We ran rev-vdW-DF2 on hexagonal LaBr3 and found that its ΔH_f is -2.07 eV/atom. When LaBr3 (P63/m) is measured, the formation enthalpy is -218.7 kcal/mol.